Simulation summary

At the r2SCAN level, CuMoCa2 [P2/m] (remark: the magnetic order is undecided) shows a net moment of 0.0 μB/formula unit.

According to LDA, CoFe3 [Cmmm] has a net moment of 7.89 μB/formula unit.

According to r2SCAN, Al2GaCo [Cmcm] has a net moment of 0.00 μB/formula unit.

At the r2SCAN level, Mn4IrSi3N8 [P-4] shows a net moment of 1.00 μB/formula unit.

At the PBEsol level, awaruite (FeNi3) shows a net moment of 4.71 μB/formula unit.

At the PBE level, sodium iron arsenide (NaFeAs) [P4/nmm] shows a net moment of 0.00 μB/formula unit.

According to r2SCAN+rVV10, AlZn2SbTe2 [Imm2] has a net moment of 0.00 μB/formula unit.

According to r2SCAN, CoNi3Te8 [P2/m] (remark: the magnetic order is undecided) has a net moment of 0.00 μB/formula unit.

At the r2SCAN level, BaSi4 [R-3m] shows a net moment of 0.00 μB/formula unit.

At the r2SCAN level, TaW3C [P4/nmm] shows a net moment of 0.00 μB/formula unit.

According to r2SCAN, ScSm2Si2 [P4/mbm] (remark: 4f moments left out) has a net moment of 0.56 μB/formula unit.

According to r2SCAN, SrMg2ReN4 [Pmn21] has a net moment of 0.00 μB/formula unit.

According to r2SCAN, In7As5S3 [R3m] has a net moment of 0.00 μB/formula unit.

According to r2SCAN, GaRu32Mg31P32 [Cm] has a net moment of 0.00 μB/formula unit.

According to r2SCAN, Tl3Sr4Li [R-3m] has a net moment of 0.11 μB/formula unit.

At the r2SCAN level, Au2Fe6Si [I4/mmm] shows a net moment of 0.00 μB/formula unit.